Computed values

formula & space group & functional & electron effective mass m* [m0] \\
\hline
Na3Y2BiSe6 & C2/m & r²SCAN+rVV10 & 0.78 \\